glassy 72.3SiO2–21.3SrO–6.4Al2O3 (mol%); r2SCAN+rVV10 (remark: a learned potential made the glass); dens.: 2.857 g cm⁻³; Young's modulus: 69.032 GPa; mean cation coordination number: 4.534; average bond distance: 1.931 Å; formation energy E_f: -3.110 eV atom⁻¹